Simulation summary

crystal & symmetry & theory & result \\
\hline
tetragonal Zr$_2$Ga & I4/mcm & r²SCAN+SOC & volume of the conventional unit cell (Z = 4) 244.3 Å³ \\
orthorhombic LaCuZn$_2$Ge & Fmm2 & PET-MAD-S 1.6 (machine-learned potential) & unit cell volume (20 atoms) 372.9 Å³; volume per atom 18.64 Å³ \\
3C-SiC & F-43m & MEAM (force field) & unit-cell volume (8 atoms) 82.85 Å³ \\
monoclinic Cs$_4$Br$_3$Cl$_9$ & Pm & r²SCAN+rVV10 & unit cell volume 537.6 Å³; number of formula units Z 1 \\
monoclinic Hf$_3$Si$_3$N$_8$ & Pm & PET-OMat-S (machine-learned potential) & volume of the conventional unit cell 188.5 Å³; number of formula units Z 1 \\
trigonal InGaAlP$_3$ & P3m1 & GFN1-xTB (tight binding) & volume of the unit cell (Z = 1) 138.6 Å³ \\
tetragonal NaMgN & P4/nmm & DFT (r2SCAN) & unit cell volume 81.24 Å³; number of formula units Z 2 \\
ThHfTiO6 & Cm & DFT (r2SCAN) & unit cell volume (18 atoms) 247.1 Å³ \\